First-principles data

KPuV2O8 (C2/m) by r2SCAN+U => number of 3p electrons per potassium atom in filled states 6.0, occupied K 3p band center relative to the valence band maximum -11.04 eV, number of 6d electrons per plutonium atom in filled states 1.5, occupied Pu 6d band center relative to the valence band maximum -3.35 eV, number of 5f electrons per plutonium atom in filled states 4.6, occupied Pu 5f band center relative to the valence band maximum -1.92 eV
tetragonal IrRh3Sr8O16 (I-4, no. 82) by r²SCAN => number of 4d electrons per rhodium atom in filled states 7.0, centroid of the occupied Rh 4d PDOS (E_F = 0) -3.28 eV, number of 5d electrons per iridium atom in filled states 6.4, centroid of the occupied Ir 5d PDOS (E_F = 0) -4.50 eV, number of 2p electrons per oxygen atom in filled states 5.1, centroid of the occupied O 2p PDOS (E_F = 0) -3.27 eV
cubic Sc5ZnS8 (F-43m, no. 216) by r²SCAN => number of 3d electrons per zinc atom in filled states 10, centroid of the occupied Zn 3d PDOS (E_F = 0) -8.26 eV, number of 3d electrons per scandium atom in filled states 1.6, number of 3p electrons per sulfur atom in filled states 4.9, centroid of the occupied S 3p PDOS (E_F = 0) -4.38 eV
rhombohedral AgLaO3 (R-3c, no. 167) by r²SCAN => number of 2p electrons per oxygen atom in filled states 4.8, centroid of the occupied O 2p PDOS (E_F = 0) -3.15 eV
MnIn(BF4)2 (P-3m1) by r2SCAN+U => number of 2p electrons per boron atom in filled states 0.8, occupied B 2p band center relative to the valence band maximum -10.60 eV, number of 2p electrons per fluorine atom in filled states 5.2, occupied F 2p band center relative to the valence band maximum -8.10 eV
tetragonal RuMn2Ta3 (P4/mmm, no. 123) by r²SCAN => number of 5d electrons per tantalum atom in filled states 3.9, centroid of the occupied Ta 5d PDOS (E_F = 0) -3.45 eV, number of 3d electrons per manganese atom in filled states 6.0, centroid of the occupied Mn 3d PDOS (E_F = 0) -2.42 eV, number of 4d electrons per ruthenium atom in filled states 7.3, centroid of the occupied Ru 4d PDOS (E_F = 0) -3.82 eV
NaAl(SeO4)2 (C2/m) by r²SCAN => number of 3p electrons per aluminum atom in filled states 0.7, occupied Al 3p band center relative to the valence band maximum -5.78 eV, number of 4p electrons per selenium atom in filled states 1.4, occupied Se 4p band center relative to the valence band maximum -5.77 eV, number of 2p electrons per oxygen atom in filled states 4.9, occupied O 2p band center relative to the valence band maximum -2.58 eV
monoclinic Ce3Sb2N2 (C2/m, no. 12) by r²SCAN => number of 5d electrons per cerium atom in filled states 1.9, occupied Ce 5d band center relative to the valence band maximum -2.78 eV, number of 4f electrons per cerium atom in filled states 1.0, occupied Ce 4f band center relative to the valence band maximum -1.30 eV, number of 5s electrons per antimony atom in filled states 1.5, occupied Sb 5s band center relative to the valence band maximum -8.68 eV
monoclinic TlK3Cs2Br6 (C2/m, no. 12) by r2SCAN+rVV10 => number of 6p electrons per thallium atom in filled states 0.8, number of 4p electrons per bromine atom in filled states 5.7, occupied Br 4p band center relative to the valence band maximum -0.97 eV
tetragonal NH4KI2 (I41/amd, no. 141) by r²SCAN => number of 5p electrons per iodine atom in filled states 5.7, occupied I 5p band center relative to the valence band maximum -0.49 eV
rhombohedral YLaTeS (R3m, no. 160) by r2SCAN+rVV10 => number of 5d electrons per lanthanum atom in filled states 2.2, number of 4f electrons per lanthanum atom in filled states 0.2, centroid of the occupied La 4f PDOS (E_F = 0) -2.65 eV, number of 4d electrons per yttrium atom in filled states 2.1, number of 5s electrons per tellurium atom in filled states 1.6, centroid of the occupied Te 5s PDOS (E_F = 0) -12.15 eV
rhombohedral Co7ScLa12 (R-3, no. 148) by r²SCAN => number of 3d electrons per cobalt atom in filled states 8.0, centroid of the occupied Co 3d PDOS (E_F = 0) -1.66 eV